Calculated properties

| compound | space group | system | theory | tensile surface stress averaged over directions [N/m] |
|---|---|---|---|---|
| Zn₂Cd₃TeSe₄ | Imm2, #44 | (100) face, Zn2Cd3TeSe4-terminated, with Zn2Cd3TeSe4 beneath | r2SCAN+rVV10 | 0.5 |